With DD-PBE0, we obtain for NOClF4 in I4cm (at 1 GPa) a calculated band-gap energy of 5.05 eV.

Calculations on Ni3Sn-type Mn3Sn with DFT-HSE06 yield a calculated band-gap energy of 0.00 eV. As measured, it has a band gap of 0 eV (a metal, no gap).

With DD-RSH-CAM, we obtain for grossular garnet Ca3Al2Si3O12 a calculated band-gap energy of 9.23 eV.

With DFT-HSE06, we obtain for Bi2O3 in I213 a calculated band-gap energy of 3.17 eV. In experiments on Bi2O3 (α), the band gap is 2.85 eV (indirect).

Calculations on tetragonal CuAl2AsSe2 in I-4m2 with DFT-HSE06 yield a calculated band-gap energy of 1.83 eV.

Calculations on orthorhombic C8H16CuIN2 in C2221 with DFT-HSE06 yield a calculated band-gap energy of 4.29 eV.

Calculations on wurtzite MgSe in P63mc (+1.2% biaxial strain in the (10-10) plane) with DFT-HSE06 yield a calculated band-gap energy of 3.60 eV. Measurements on unstrained MgSe (zinc blende, F-43m) find a band gap of 4.05 eV (300 K).

With DSH, we obtain for MgCdZn3Se5 in R3m (on the lattice of MgCdZn3S5) a calculated band-gap energy of 3.02 eV.

With DFT-r2SCAN, we obtain for GaAl3N3P in Amm2 (at 10 GPa) a calculated band-gap energy of 0.00 eV.

Calculations on tetragonal SrMgPdSi2 in I-4m2 with DFT-r2SCAN yield a calculated band-gap energy of 0.00 eV.

Calculations on monoclinic Cs3IrF6 in C2/m with HSEsol+SOC yield a calculated band-gap energy of 3.92 eV.

Calculations on rhombohedral ScHf2Cr9 in R-3m with DFT-PBEsol yield a calculated band-gap energy of 0.00 eV.

Calculations on Ni2C in P-62m with DFT-PBEsol yield a calculated band-gap energy of 0.00 eV.

With G0W0 with spin-orbit coupling, we obtain for Sn12PoS23 in R3 a calculated band-gap energy of 1.72 eV.

With MGGAC, we obtain for rhombohedral PtBi2SnO6 in R3 a calculated band-gap energy of 0.00 eV.

With DFT-HSE06, we obtain for Li2PbSnBr6 in R3 a calculated band-gap energy of 3.87 eV.

With GLLB-SC, we obtain for trigonal InGa2P3 in P3m1 (-0.8% (0001) biaxial strain) a calculated band-gap energy of 1.87 eV.

With DFT-HSE06, we obtain for monoclinic LiYI4 in C2/m a calculated band-gap energy of 3.05 eV.

With PBEsol+D3(BJ)+SOC, we obtain for delta-AuSn in P63/mmc (uniaxial [0001] strain of +1.5%, laterally clamped) a calculated band-gap energy of 0.00 eV. Experimentally, unstrained AuSn (B8_1, P63/mmc) has a band gap of 0 eV (a metal, no gap).

Calculations on tetragonal HfPt2Au in I4/mmm (-0.5% (001) biaxial strain) with DFT-r2SCAN yield a calculated band-gap energy of 0.00 eV.

Calculations on Pb3SnTe4 in C2/m with DFT-HSE06 yield a calculated band-gap energy of 0.88 eV.

Calculations on triclinic PtS6Br2 in P-1 with DFT-HSE06 yield a calculated band-gap energy of 2.40 eV.

With HSE06+D3, we obtain for ReBr2Cl2 in P2/m a calculated band-gap energy of 1.27 eV.

Calculations on anhydrous copper nitroprusside (CuFe(NO)(CN)5) with DFT-HSE06 yield a calculated band-gap energy of 3.93 eV.

Calculations on tetragonal Ca2AgAu2 in P4/mbm with DFT-r2SCAN yield a calculated band-gap energy of 0.00 eV.

With DFT-r2SCAN, we obtain for CaCdSiO4 in Pnma a calculated band-gap energy of 3.15 eV.

With vdW-DF-cx, we obtain for a tetragonal Ti3ZnAl2(101) slab in P4/mmm (thickness t = 10.8 Å) a calculated band-gap energy of 0.00 eV.

Calculations on orthorhombic Mg2RhIn2 in Ibam with DFT-r2SCAN yield a calculated band-gap energy of 0.00 eV.

Calculations on trigonal GeSi5C2 in P3m1 with DFT-HSE06 yield a calculated band-gap energy of 0.00 eV.

With DFT-HSE06, we obtain for hexagonal BaSnGe in P63/mmc a calculated band-gap energy of 0.00 eV.

Calculations on monoclinic Be2Pb2AsP3 in C2 with DFT-HSE06 yield a calculated band-gap energy of 0.55 eV.

With DFT-r2SCAN, we obtain for TlAgS2 in P2/c a calculated band-gap energy of 1.00 eV. In the lab, TlAgS2 (phase not stated) shows a band gap of 1.1 eV.